## AlFePt₂ (Pmmn)
DFT (r2SCAN) results
states at Fermi level with spin-orbit coupling: 0.40 per eV per atom
cohesive energy with spin-orbit coupling: 5.28 eV/atom